First-principles data

compound & symmetry & case & method & result \\
\hline
V$_{2}$SiMoC$_{4}$ & No. 156 & - & DFT (r2SCAN) & lowest optical phonon frequency at Γ (imaginary shown as negative) 89.45 cm^-1 \\
CsK$_{2}$Yb(PO$_{4}$)$_{2}$ & No. 164 & - & r2SCAN and HSE06 & maximum polar LO phonon wavenumber 1165 cm^-1 \\
Sc$_{2}$AlF$_{9}$ & No. 164 & - & DFT (r2SCAN) & electron effective mass 5.00 m₀ \\
MgWO$_{4}$ & No. 15 & - & r2SCAN+rVV10 & number of electrons in occupied 5d states per W atom 3.1; DOS-weighted average of E − E$_{VBM}$ over occupied W 5d states -3.77 eV; number of electrons in occupied 2p states per O atom 4.9; DOS-weighted average of E − E$_{VBM}$ over occupied O 2p states -2.10 eV \\
magnesite (MgCO$_{3}$) & - & - & G0W0 from r2SCAN & calculated lowest direct energy gap at the G0W0 level including spin–orbit interaction 9.59 eV; lowest direct bandgap relative to the fundamental bandgap (one-shot GW with spin-orbit interaction) 0.43 eV \\
TaGa$_{2}$ & No. 63 & - & Eliashberg theory (on r2SCAN's linear response, with PBEsol's spin-orbit correction) & Sommerfeld coefficient γ (r2SCAN, SOC-corrected where applicable) 3.05 mJ/(mol K²); anisotropic Migdal–Eliashberg critical temperature T$_{c}$ (r²SCAN, SOC-corrected where applicable) 0.4 K; EPC constant λ 0.39; superconducting transition temperature from isotropic Eliashberg theory 0.2 K; intrinsic London penetration depth from r²SCAN, with any correction for spin-orbit coupling 52 nm; coherence length ξ of the defect-free superconductor from r2SCAN, with any correction for spin-orbit interaction 2958 nm \\
Mg$_{2}$Fe$_{2}$Se$_{5}$ & No. 59 & - & r2SCAN+rVV10 & cell volume per atom 22 Å^3/atom \\
Cu2CdSiTe2Se2 & C2 & (100) surface & DFT (r2SCAN) & surface energy 0.3 J/m^2 \\
WMo$_{3}$Se$_{4}$S$_{4}$ & No. 187 & - & r2SCAN+rVV10 shifted to the HSE06 gap & n(E ⊥ c) at 589 nm 4.92; real part of the refractive index for E ∥ c at 589 nm 3.37 \\
FeVO(PO4) & C2/c & - & r2SCAN+U & largest local moment 3.52 Bohr magnetons; magnetic polarization J 0.26 T; energy gain of the FM state over the most stable alternative spin configuration -4 meV per magnetic atom \\
(10$\bar{1}$0) Ce$_{5}$AgSn$_{3}$ surface & No. 193 & terminated by Sn over Ce & DFT (r2SCAN) & local magnetic moment of the topmost Ce atoms 1.42 Bohr magnetons \\
C$_{16}$H$_{24}$CdN$_{8}$O$_{8}$ & No. 2 & - & r2SCAN+rVV10 & ΔE$_{hull}$ 132 meV/atom; cohesive energy 4.68 eV per atom; calculated density 1.82 g/cm3 \\